{"formula": "Ag2CuFeO4", "sg": "P2/m", "xc": "r²SCAN+U", "heat capacity Cv at 50 K [J/(mol K)]": 32.8, "heat capacity Cv at 100 K [J/(mol K)]": 73.6, "heat capacity Cv at 200 K [J/(mol K)]": 132.0, "heat capacity Cv at 298 K [J/(mol K)]": 161.6, "heat capacity Cv at 600 K [J/(mol K)]": 188.0, "heat capacity Cv at 1000 K [J/(mol K)]": 195.2}
{"formula": "cubic pyrochlore Y2Ge2O7", "xc": "r²SCAN, harmonic", "upper edge divided by lower edge of the lowest-frequency gap in the r2SCAN phonon spectrum (set to 1 without a gap)": 1, "r2SCAN zero-point vibrational energy [meV/atom]": 72.1, "phonon entropy at 298 K calculated with r2SCAN [J/(mol K)]": 184}
{"formula": "Zn2Fe", "sg": "I41/amd", "xc": "DFT-r2SCAN", "formation energy relative to the convex hull [meV/atom]": 23, "cohesion energy [eV per atom]": 2.54, "electronic density of states at the Fermi level N(EF) [per eV per atom]": 0.39, "unenhanced Sommerfeld coefficient γ [mJ/(mol K²)]": 2.76, "density [g/cm^3]": 7.96}
{"formula": "LiHSeO3", "sg": "P212121", "xc": "DFT-r2SCAN", "S_vib at 50 K [J/(mol K)]": 13.2, "S_vib at 100 K [J/(mol K)]": 36.0, "S_vib at 200 K [J/(mol K)]": 76.8, "S_vib at 298 K [J/(mol K)]": 111.0, "S_vib at 600 K [J/(mol K)]": 189.6, "S_vib at 1000 K [J/(mol K)]": 256.2}